Simulation summary

According to GGA-PBEsol, rhombohedral HgCd4Se5 in R3m (2 GPa) has a wavenumber of the lowest-lying optical phonon at the Brillouin zone centre (negative if imaginary) of 17.67 cm⁻¹.